With r2SCAN+U, we obtain for MnRh2IrO8 [Cmmm, no. 65] a bulk elastic modulus of 257 GPa.
With r²SCAN, we obtain for NaAg2LuF8 [I422, no. 97] an energy above the ground-state hull of 1 meV per atom, an E_coh of 4.15 eV per atom and a theoretical density of 5.91 g cm⁻³.
With r²SCAN, we obtain for AgAu4Sb [Cmmm] a density of states at the Fermi energy including spin-orbit interaction of 0.33 per eV per atom.
Calculations on Y2PbAt2 [R-3m, no. 166] with r2SCAN+rVV10 yield an atomic volume of 36.9 Å^3/atom.
With r²SCAN, we obtain for Cu3Au2Zn8 [Cmmm, no. 65] a Drude plasma energy ħΩ_p of 6.82 eV, a vF,rms of 10.0 ×10⁵ m/s, an electrical resistivity times electron MFP of 11.2 ×10⁻¹⁶ Ω m², a minimum plasma frequency of 6.56 eV, a Drude plasma energy (maximum over directions) of 6.98 eV and a ρλ along the most favorable axis of 10.5 ×10⁻¹⁶ Ω m².
With r²SCAN, we obtain for Y2HfPt2 [P4/mbm] a Re εr at 633 nm wavelength of 0.41 and an ε″(633 nm) of 22.
With r2SCAN+U, we obtain for sodium manganese silicate (Na2MnSiO4) [Pc, no. 7] (T = 300 K) an a-axis κph within one 100 nm crystallite of 3.4 W/mK, a lattice thermal conductivity κL of an individual 100 nm crystallite along the b axis of 2.5 W/mK and an intragranular κ_lat along the c axis (grain size 100 nm) of 3.5 W/mK.
Calculations on alpha-copper(II) iodate with r2SCAN and HSE06 (remark: signs depend on the cell's orientation) yield a piezoelectric coefficient d14 of 2.8 pC/N, a piezoelectric coefficient d16 of 40.8 pC/N, a piezoelectric coefficient d21 of -1.1 pC/N, a piezoelectric coefficient d22 of 45.6 pC/N, a piezoelectric coefficient d23 of -7.5 pC/N and a piezoelectric coefficient d25 of 5.5 pC/N.
Calculations on C33N29Si38 glass (mass density 2.188 g cm⁻³) with r²SCAN (remark: a learned potential made the glass) yield a zero-frequency dielectric constant of 9.374.
Calculations on tetragonal rutile tin dioxide with r2SCAN + SOC yield a VB spin splitting of 0.00 meV, a valence-band spin-splitting coefficient α of 0.00 eV Å, a CB spin splitting of 0.00 meV and a linear spin-splitting coefficient of the conduction band of 0.00 eV Å.
With G₀W₀@r2SCAN, we obtain for ordered In0.875Ga0.125P [F-43m, no. 216] a calculated electronic energy gap Eg in the G0W0 approximation of 1.46 eV.
Calculations on MgTa2C [R3m] with GGA-PBEsol yield a min. optical phonon freq. at Γ (imag. as negative) of 130.9 cm⁻¹, a ρab (phonon-limited, 300 K) of 47.09 micro-ohm cm, a 300 K lattice-scattering resistivity along c of 35.28 micro-ohm cm, a λe-ph of 0.206 and a 300 K electron mean free path of 8.942 nm.
With r2SCAN with HSE06 band edges, we obtain for chromium on the copper site in cubic copper nitride a no. of unpaired electrons for defect charge 0 of 5.
With r2SCAN with HSE06 band edges, we obtain for phosphorus on the silicon site in copper zinc silicon selenide (Cu2ZnSiSe4) [Pmn2_1, no. 31] (in the growth regime where the defect forms most readily) a formation energy (EF = Eg/2) of 2.11 eV.
With r²SCAN, we obtain for Cu5Sn [C2/m] (remark: metallic, and in good metals electrons carry most of the heat) a ratio of bulk modulus to shear modulus of 3.68, a speed of sound (longitudinal) of 4.50 km/s, a transverse elastic wave velocity vt of 2.01 km/s, a Debye-averaged speed of sound of 2.27 km/s, a ΘD of 286 K and a κph,min of 0.85 W/mK.
With vdW-DF3-opt1, we obtain for selenium on the tellurium site (site 2 of 2) in RbScTe2 [R3m, no. 160] (sublattice concentration 1/14) (remark: doubtful: it includes the strain energy of another functional's geometry) an energy of substitution of -0.64 eV.